chalcopyrite SnBeP₂, temperature: 300, grain: 20 / Boltzmann equation in PET-MAD, on a structure that the potential relaxed and DFT didn't / average lattice thermal conductivity at 300 K for a grain size of 20 nm (BTE, machine-learning potential) 3.55 W/mK